## InB3Sb2As2 [Amm2]
r²SCAN+D3(BJ) results
average DOS within approximately ±0.2 eV of the Fermi level: 0.168 states/eV per atom

## HfSe3 [P21/m], 2D sheet, 1 ML
HSE06+D3 results
energy of cleavage: 0.26 J m⁻²

## Cs3Cm(PO4)2 [P-3m1]
r²SCAN shifted to the HSE06 gap results
refractive index at 589 nm (E ⊥ c): 1.68
nc(589 nm): 1.66

## SrMgP3O2N5 [P21/c], N-on-O antisite (NO), atomic position 4e: 0.21, 0.09, 0.13
DD-RSH-CAM results
charge-state transition level (0/-1) referenced to the VBM: 1.95 eV
charge-state transition level (0/-1) under the CBM: 4.99 eV

## Ca2BiSbO6 [R-3]
r²SCAN results
second-order elastic constant C11: 246 GPa
second-order elastic constant C12: 112 GPa
second-order elastic constant C13: 76.6 GPa
second-order elastic constant C33: 180 GPa
second-order elastic constant C44: 60.1 GPa
second-order elastic constant C14: -10.3 GPa

## Ge(110)–Mo3Si interface
r²SCAN with HSE06 band edges results
n-type Schottky barrier height: 0.46 eV
p-type Schottky barrier height: 0.20 eV

## Rb2AgInCl6 double perovskite [Fm-3m]
r²SCAN+rVV10 results
E above hull: 1 meV per atom
cohesive energy per atom: 3.23 eV per atom
volumetric mass density: 3.65 g/cm3

## RbSrSb [P4/nmm]
G0W0 from r²SCAN (with r²SCAN's spin-orbit coupling added) results
minimum vertical band gap from one-shot GW with spin-orbit coupling: 2.30 eV
theoretical Eg,dir − Eg (G0W0+SOC): 0.00 eV